DFT results

Compound & Symmetry & Functional & Result \\
\hline
Mg3PtAg2 & P-3m1 & r2SCAN & unit cell volume 204.6 Å³; number of formula units Z 2 \\
antiferrodistortive STO & - & r2SCAN & unit cell volume 239.5 Å³; number of atoms in the cell 20 \\